Simulation summary

[r2SCAN+rVV10] Ag2HgSnSeS3 in Cm: magnetic moment = 0.00 μB per formula unit
[HSE06+D3] rhombohedral In₂MgSe₄ in R3m, no. 160: magnetic moment = 0.00 μB per formula unit
[r²SCAN] orthorhombic CuMg₂Ac in Cmcm, no. 63: magnetic moment = 0.00 μB per formula unit
[r2SCAN+rVV10] orthorhombic W₆TaMnSe₁₆ in Amm2, no. 38: magnetic moment = 0.00 μB per formula unit
[PBE] MgNb2O4 in Pnnm: magnetic moment = 0.00 μB per formula unit
[r²SCAN] monoclinic RuBa₂F₈ in C2/m, no. 12: magnetic moment = 0.00 μB per formula unit
[PBEsol] monoclinic Ni₅Pt₂Co₂ in C2/m, no. 12: magnetic moment = 7.64 μB per formula unit
[r²SCAN] orthorhombic Cu₃Hf in Pmmn, no. 59: magnetic moment = 0.00 μB per formula unit
[BEEF-vdW] orthorhombic Ni₄Pt₃MnFe in Imm2, no. 44 (remark: another spin order may be lower): magnetic moment = 9.06 μB per formula unit
[r2SCAN+rVV10] orthorhombic BeCu₂Mn₂P₂ in Cmcm, no. 63: magnetic moment = 0.00 μB per formula unit
[HSE06] orthorhombic SiS₂ in Pna2₁, no. 33: magnetic moment = 0.00 μB per formula unit
[r²SCAN] orthorhombic Ta₂CaO₆ in Immm, no. 71: magnetic moment = 0.00 μB per formula unit